Simulation summary

SrCu6Al (space group Immm) by DFT (r2SCAN) => width of hyperbolic range 0.00 eV, mean interband ε2 from 800 to 2500 nm 32
In6ReSe7 (space group P1), far pair by hybrid DFT (HSE06) (remark: doubtful: it includes the strain energy of another functional's geometry) => interaction energy of the pair (negative for attraction) -0.072 eV
Hf3Ti3CoTe2 (space group P-62m, no. 189) by DFT (r2SCAN) => field gradient Vzz (Hf) -18.5 ×10²¹ V/m², field gradient's asymmetry (Hf) 0.84, quadrupole coupling size (Hf) 1504 MHz, highest NQR line (Hf) 298 MHz, field gradient Vzz (Ti) -2.39 ×10²¹ V/m², field gradient's asymmetry (Ti) 0.58
BaScMgSn2 (space group I-4m2) by DFT (r2SCAN) => states at the Fermi level 0.68 per eV per atom
La5Ni2Te (space group I4/mcm, no. 140) by DFT (r2SCAN) => reflectance (450 nm) 49 %, reflectance (550 nm) 52 %, reflectance (633 nm) 51 %, reflectance (650 nm) 51 %
GdMoB4 (space group Pbam, no. 55) by DFT (r2SCAN) => formation energy -0.64 eV/atom
cubic NbN(100) on ZnIn2Te4(100) by r2SCAN+rVV10 => shortest distance across 2.82 Å, interface dipole -2.30 eV
NiTi2N3 (space group C2/m, no. 12) by DFT (r2SCAN) => largest atomic moment 0.87 μB, magnetisation 0.00 T, lead of parallel spins over the best other order -4 meV per magnetic atom